Simulation summary

monoclinic lithium metavanadate in C2/c; r²SCAN+U; unit cell volume 464.8 Å³; number of formula units Z 8
Mo2B3 in Imm2; MS2; unit cell volume (10 atoms) 96.46 Å³
CGeSi14 in P-42m; PBE; unit cell volume 305.2 Å³; number of formula units Z 1; volume per atom 19.07 Å³
B2 AuMg in Pm-3m; WC; conventional cell volume 35.22 Å³; number of atoms in the cell 2